DFT results

r2SCAN+rVV10 gives the 57Fe Mössbauer spectrum of TlCoFe2Br8 in No. 1 an average isomer shift relative to α-Fe of 0.56 mm/s.